DFT results

Calculations on the barium lanthanum phosphide BaLa5P6 (C2/m) with r2SCAN+rVV10 yield a field gradient Vzz (Ba) of 1.07 ×10²¹ V/m², a field gradient's asymmetry (Ba) of 0.67, a quadrupole coupling size (Ba) of 6.11 MHz and a highest NQR line (Ba) of 3.28 MHz.
With r2SCAN+rVV10, we obtain for C4H6DyFO6 (C2/m) a field gradient Vzz (F) of 2.53 ×10²¹ V/m² and a field gradient's asymmetry (F) of 0.22.
With r2SCAN+rVV10, we obtain for Rb2Li2CeSe4 (C2/m) a field gradient Vzz (Rb) of -1.96 ×10²¹ V/m², a field gradient's asymmetry (Rb) of 0.06, a quadrupole coupling size (Rb) of 6.32 MHz, a highest NQR line (Rb) of 3.16 MHz, a field gradient Vzz (Li) of -0.042 ×10²¹ V/m² and a field gradient's asymmetry (Li) of 0.52.
With DFT-r2SCAN, we obtain for LaPtCuSn2 (P4/nmm) a field gradient Vzz (La) of 7.15 ×10²¹ V/m², a field gradient's asymmetry (La) of 0.00, a quadrupole coupling size (La) of 35.6 MHz, a highest NQR line (La) of 7.64 MHz, a field gradient Vzz (Cu) of -2.04 ×10²¹ V/m² and a field gradient's asymmetry (Cu) of 0.00.
Calculations on SrZn13 (Fm-3c) with DFT-r2SCAN yield a field gradient Vzz (Sr) of 0.00 ×10²¹ V/m².
Calculations on K2AgVSe4 (Fddd) with r2SCAN+rVV10 yield a field gradient Vzz (V) of 1.64 ×10²¹ V/m², a field gradient's asymmetry (V) of 0.78, a quadrupole coupling size (V) of 2.06 MHz, a highest NQR line (V) of 0.413 MHz, a field gradient Vzz (Se) of -9.17 ×10²¹ V/m² and a field gradient's asymmetry (Se) of 0.85.
With DFT-r2SCAN, we obtain for the strontium magnesium copper germanide Sr2MgCu4Ge3 (P-4m2) a field gradient Vzz (Sr) of 2.73 ×10²¹ V/m², a field gradient's asymmetry (Sr) of 0.03, a quadrupole coupling size (Sr) of 20.1 MHz, a highest NQR line (Sr) of 3.36 MHz, a field gradient Vzz (Mg) of 0.97 ×10²¹ V/m² and a field gradient's asymmetry (Mg) of 0.00.
Calculations on Eu3K9Si12O32F2 (P-1) with DFT-r2SCAN yield a field gradient Vzz (F) of 0.57 ×10²¹ V/m² and a field gradient's asymmetry (F) of 0.87.
Calculations on the barium magnesium silicide BaMgSi (P4/nmm) with DFT-r2SCAN yield a field gradient Vzz (Ba) of 4.75 ×10²¹ V/m², a field gradient's asymmetry (Ba) of 0.00, a quadrupole coupling size (Ba) of 27.1 MHz, a highest NQR line (Ba) of 13.6 MHz, a field gradient Vzz (Mg) of 0.00 ×10²¹ V/m² and a field gradient Vzz (Si) of 0.83 ×10²¹ V/m².
With DFT-r2SCAN, we obtain for K6Hg2O (Fm-3m) a field gradient Vzz (K) of -4.12 ×10²¹ V/m², a field gradient's asymmetry (K) of 0.00, a quadrupole coupling size (K) of 6.00 MHz, a highest NQR line (K) of 3.00 MHz, a field gradient Vzz (Hg) of 0.00 ×10²¹ V/m² and a field gradient Vzz (O) of 0.00 ×10²¹ V/m².
Calculations on the strontium calcium fluoride SrCa3F8 (Pm-3m) with DFT-r2SCAN yield a field gradient Vzz (Sr) of 0.00 ×10²¹ V/m², a field gradient Vzz (Ca) of -0.83 ×10²¹ V/m², a field gradient's asymmetry (Ca) of 0.00, a quadrupole coupling size (Ca) of 0.820 MHz, a highest NQR line (Ca) of 0.176 MHz and a field gradient Vzz (F) of -1.17 ×10²¹ V/m².
With DFT-r2SCAN, we obtain for the strontium platinum rhodium oxide SrPt3Rh4O12 (Im-3) a field gradient Vzz (Sr) of 0.00 ×10²¹ V/m², a field gradient Vzz (Rh) of 1.82 ×10²¹ V/m², a field gradient's asymmetry (Rh) of 0.00, a field gradient Vzz (O) of -10.3 ×10²¹ V/m², a field gradient's asymmetry (O) of 0.29 and a quadrupole coupling size (O) of 6.41 MHz.